compound, space group, case, functional, remark, result, expt.
Sr2Ag4ZnSn3, P-4m2, -, r²SCAN, -, rigidity modulus 17.4 GPa; tensile modulus 47.4 GPa; Poisson's coefficient ν 0.36; ρ_calc 6.96 g/cm3; K 56.0 GPa; universal anisotropy index A^U 0.65, -
orthorhombic chromium nickel silicide CrNiSi, Pnma, spins 90° spiral, LDA, -, net spin moment 0.0 μB per atom, -
Rb2SiBrCl5, I4mm, -, r²SCAN+rVV10 shifted to the HSE06 gap, -, long-wavelength index of refraction 1.75; high-frequency dielectric constant 3.06; index of refraction n for 589 nm light 1.77; static electronic birefringence 0.022; Δn(589 nm) 0.026; Abbe number V_d 43, -
trigonal SrIrSbO6, P-31c, -, r²SCAN, -, in-plane (ab) hole effective mass 1.3 mₑ, -
monoclinic barium arsenide BaAs3, P2_1/c, -, r²SCAN+rVV10, -, electron DOS mass m_de 1.4 mₑ; conduction band effective density of states N_c at room temperature 4.3e+19 per cm³; energy separation to the next conduction band 0.00 eV; hole effective mass 1.1 mₑ; density-of-states mass m_d* for holes 3.2 mₑ; VB effective density of states at room temperature 1.5e+20 per cm³, -
ZrTiSe3, C2/m, -, r²SCAN, -, mean Bader charge on zirconium atoms 1.91 e; mean Bader charge on titanium atoms 1.54 e; mean Bader charge on selenium atoms -1.15 e, -
monoclinic C10H5Ag2N3O4, Cc, -, r²SCAN+rVV10, -, calculated bandgap energy 2.3 eV, -
tetragonal calcium scandium platinum germanide Ca2ScPt4Ge3, P-4m2, -, r²SCAN, -, "absorption cross section per particle volume (C_abs/V) for a small sphere immersed in water, 400 to 700 nm 19 μm²/μm³; absorption cross section per particle volume (C_abs/V) for a small sphere immersed in water, 700 to 1350 nm 8.6 μm²/μm³", -
Mg2Pd5Bi, I4/mmm, -, r²SCAN, -, absorptive part of the interband relative permittivity at 0.5 eV 65; absorptive part of the interband relative permittivity at 0.75 eV 53; absorptive part of the interband relative permittivity at 1 eV 47; absorptive part of the interband relative permittivity at 1.25 eV 26; absorptive part of the interband relative permittivity at 1.5 eV 23; absorptive part of the interband relative permittivity at 2 eV 19, -
tetragonal zinc gallium sulfide, P-42m, "v_Zn center, in the growth that favours it most", r²SCAN with HSE06 band edges, further charges may be stable, formation energy for E_F in the middle of the band gap 1.12 eV, -
rutile SnO2, P42/mnm, -, HSEsol, -, enthalpy of formation -1.8 eV atom⁻¹, "formation enthalpy -580.7 kJ/mol (tetragonal, 298 K)"
WSe2(0001)/K3As(0001), -, -, r²SCAN+rVV10, -, work per unit area to separate the interface into two free surfaces 0.353 J m-2; shortest film–substrate distance 3.37 angstrom; interface dipole barrier 1.76 eV, -
ScPtCu, I4mm, "(100) surface, 8.4 Å film", WC, -, density of states within about 0.2 eV of the Fermi energy 0.472 states/eV per atom, -
Y3Pt3Zn, Cmcm, -, r²SCAN, -, atomic volume 21 Å3/atom, -
monoclinic strontium chromium protactinium sulfide Sr2CrPaS6, P2_1/c, at 600 K, r²SCAN, -, lattice contribution to the thermal conductivity parallel to a 1.1 W/(m K); phonon thermal conductivity along b 1.3 W/(m K); κ_lat (c axis) 1.2 W/(m K), -
tetragonal cadmium platinum phosphide CdPt5P, P4/mmm, -, PBEsol, -, lowest zone-centre optic mode frequency (negative when imaginary) 62.04 cm⁻¹, -
cubic strontium calcium zinc germanide SrCaZnGe, F-43m, -, HSE06, -, "calculated direct band gap 0.29 eV; calculated band gap with SOC 0.10 eV; calculated direct gap E_g,dir with spin-orbit coupling included 0.25 eV", -
tetragonal intermetallic TiMn2Al, P4/mmm, -, TM, doubtful, net spin moment 0.7 μB per atom, -
rhombohedral ordered Hf0.25Zr0.75Se2, R-3m, "two-dimensional structure, 1 layer", GAM, -, surface electron affinity χ 4.9 eV, -
Al2NP, P3m1, -, GAM, -, stiffness matrix element C44 61.69 GPa; Poisson's ratio ν_H in the Hill approximation 0.243; Vickers hardness predicted by an empirical model 10.03 GPa; longitudinal wave speed c_L in a polycrystal 8.488 km/s; transverse elastic wave velocity in the polycrystal 4.942 km/s; Debye temperature Θ_D from the average sound velocity 660.3 K, -
hexagonal zirconium aluminum nitride Zr4AlN2 (0001) surface, P6_3/mmc, -, r²SCAN, -, specific surface energy 1.8 J m-2, -
ZrN(100)/ZrS(001), -, -, r²SCAN+rVV10, -, work per unit area to separate the interface into two free surfaces 1.04 J m-2; shortest film–substrate distance 2.77 angstrom; CPD -1.28 eV, -
Re4Mn, R-3m, "double counting: fixed, bands: pbesol, kelvin: 600", "PBEsol+DMFT at 600 K with a fixed double counting, paramagnetic", -, band gap of the paramagnetic state from DMFT 0.0 eV; DMFT persistent local moment 2.85 μ_B; DMFT local moment μ_loc (instantaneous) 3.21 μ_B, -
CoIr5Ga4, P4/mmm, -, r²SCAN, -, CIE L* 76; CIELAB a* 1; colour coordinate b* 1; C* 2, -
RbSnSeS2, P-1, -, r²SCAN+rVV10, -, electron DOS mass m_de 0.75 mₑ; conduction band effective density of states N_c at room temperature 1.6e+19 per cm³; energy separation to the next conduction band 0.98 eV; hole effective mass 1.7 mₑ; density-of-states mass m_d* for holes 2.2 mₑ; VB effective density of states at room temperature 8.4e+19 per cm³, -
tetragonal intermetallic Ba4Sn, I4/m, -, r²SCAN, -, bulk modulus B_0 11 GPa, -
tetragonal gadolinium zinc antimonide Gd2ZnSb4, P-4m2, -, r²SCAN+rVV10, -, atomic volume 26 Å3/atom, -
tetragonal intermetallic LaRh2Zn4, P4_2/mnm, -, r²SCAN, -, ⟨V_Bader⟩(La) 20.8 Å3; ⟨V_Bader⟩(Rh) 20.9 Å3; ⟨V_Bader⟩(Zn) 14.0 Å3, -
monoclinic Sn3Te2S2, C2/m, -, r²SCAN+rVV10, -, electronic density of states N(E_F) with SO coupling 0.40 per eV per atom, -
scheelite-type potassium tetraoxoruthenate(VII), -, -, r²SCAN, -, electron mass m* in the basal (ab) plane 4.0 mₑ, -
tetragonal intermetallic Ba3La, P4/mmm, -, PBEsol, -, average Fermi velocity 2.938 10⁵ m/s; Hill-averaged shear modulus G_H 7.59 GPa; Young's modulus (Voigt–Reuss–Hill average) 18.81 GPa; stiffness matrix element C11 19.82 GPa; stiffness matrix element C12 7.62 GPa; stiffness matrix element C13 10.37 GPa, -
trigonal lithium magnesium chromium fluoride LiMgCrF6, P-31c, -, r²SCAN+U, -, net spin moment 0.3 μB per atom, -